When LaRuBe (P4/nmm) is calculated with r²SCAN+rVV10, the total spin moment is 0.00 μB per formula unit.

When trigonal Ba4Ir2O9 (P-3m1, trigonal) is calculated with v2-sregTM, the total spin moment is 4.00 μB per formula unit.

When TiMo3C4 (R3m) is calculated with r2SCAN, the total spin moment is 0.00 μB per formula unit.

We ran r2SCAN on monoclinic Mo3GaSi5 (C2, monoclinic) and found that its total spin moment is 0.00 μB per formula unit.

We ran r²SCAN+U on triclinic PbCrSiO5 (P-1, triclinic) and found that its total spin moment is 2.0 μB per formula unit.

When orthorhombic BOF (boron fluoride oxide) (Pca21, orthorhombic) is calculated with r2SCAN, the total spin moment is 0.00 μB per formula unit.

When tetragonal BaSnBr2F2 (P4mm, tetragonal) is calculated with r2SCAN, the total spin moment is 0.00 μB per formula unit.

We ran r²SCAN+rVV10 on triclinic CeAgI6 (P-1, triclinic) and found that its total spin moment is 0.00 μB per formula unit.

We ran r²SCAN+rVV10 on Cd3BeS4 (Cmcm) and found that its total spin moment is 0.00 μB per formula unit.

We ran r²SCAN+U on monoclinic Ni2O3 (dinickel trioxide) (C2/m, monoclinic) and found that its total spin moment is 2.0 μB per formula unit.

When LiAlSiSe4 (I-4) is calculated with HSEsol, the total spin moment is 0.00 μB per formula unit.

We ran PBEsol on L12 FeNi3 (Pm-3m) and found that its total spin moment is 4.66 μB per formula unit.

When tetragonal Ba2CuScO4 (P4/mmm, tetragonal) is calculated with r2SCAN, the total spin moment is 0.00 μB per formula unit.

When BaNiIO6 (P312) is calculated with r2SCAN, the total spin moment is 1.00 μB per formula unit.

We ran PBEsol on VFe5 (P2/m) (remark: doubtful; another spin order may be lower) and found that its total spin moment is 9.12 μB per formula unit.

We ran r2SCAN on Sr3Al2O6 (Cm) and found that its total spin moment is 0.00 μB per formula unit.

We ran PBE on ScRe (P4/nmm) and found that its total spin moment is 0.00 μB per formula unit.

We ran r2SCAN on monoclinic Rb2Ni2US4 (C2/m, monoclinic) and found that its total spin moment is 0.00 μB per formula unit.

When Ba24TiV7O40 (I-4m2) is calculated with r²SCAN+U (remark: the magnetic order is undecided), the total spin moment is 1.00 μB per formula unit.

We ran r²SCAN+rVV10 on tetragonal Tl3HgBr5 (I4/mcm, tetragonal) and found that its total spin moment is 0.00 μB per formula unit.

When CuTcCl6 (C2/m) is calculated with r²SCAN+rVV10, the total spin moment is 0.00 μB per formula unit.

We ran r²SCAN+D4 on monoclinic Lu3TeS2Br3 (P21/m, monoclinic) and found that its total spin moment is 0.00 μB per formula unit.

When tetragonal TiMnPt2 (I4/mmm, tetragonal) is calculated with BEEF-vdW (remark: other calculations of this phase find no net moment), the total spin moment is 3.42 μB per formula unit.

When monoclinic NiCr2O7 (nickel(II) dichromate) (C2, monoclinic) is calculated with r²SCAN+U, the total spin moment is 0.00 μB per formula unit.

When L10 NiPd is calculated with LDA, the total spin moment is 1.06 μB per formula unit.

When tetragonal BaSrLu2O5 (P4/mmm, tetragonal) is calculated with HSE06, the total spin moment is 0.00 μB per formula unit.

We ran LDA on tetragonal YCrCo6 (P4/mmm, tetragonal) and found that its total spin moment is 0.45 μB per formula unit.

We ran r²SCAN+rVV10 on monoclinic Pd2TeCl2 (C2/c, monoclinic) and found that its total spin moment is 0.00 μB per formula unit.

When monoclinic Ta10C9 (C2/m, monoclinic) is calculated with r2SCAN, the total spin moment is 0.00 μB per formula unit.

When rhombohedral TaNbC2 (R-3m, rhombohedral) is calculated with r2SCAN, the total spin moment is 0.00 μB per formula unit.

We ran r2SCAN on rhombohedral Mn3VS6 (R3, rhombohedral) and found that its total spin moment is 14.0 μB per formula unit.

We ran PBEsol on tetragonal TiMnGa2 (P4/mmm, tetragonal) and found that its total spin moment is 2.42 μB per formula unit.